First-principles data

Within r2SCAN meta-GGA, intermetallic Ba2SrCaAu in P4/mmm (remark: metallic, and in good metals electrons carry most of the heat) is found to have an electronic thermal conductivity by Wiedemann Franz at 300 K of 19 W/(m K), a bulk over shear modulus of 1.96, a longitudinal sound speed of 2.76 km/s, a transverse sound speed of 1.52 km/s, a mean sound speed of 1.70 km/s, a Debye temperature of 137 K and a minimum lattice thermal conductivity of 0.24 W/(m K).

Within r2SCAN meta-GGA, MnP-type PdGe in Pnma (T = 300 K) (remark: metallic, and in good metals electrons carry most of the heat; the lattice part leaves out scattering by electrons, so may be too high) is found to have an electronic thermal conductivity by Wiedemann Franz at 300 K of 48 W/(m K), a lattice thermal conductivity of 3.8 W/(m K), an isotopically pure lattice thermal conductivity of 3.9 W/(m K), a lattice thermal conductivity in 100 nm grains of 2.7 W/(m K), a lattice thermal diffusivity of 1.6 mm²/s, an isochoric heat capacity of 2.45 MJ/(m³ K) and a heat capacity weighted anharmonic linewidth percent of frequency of 1.9.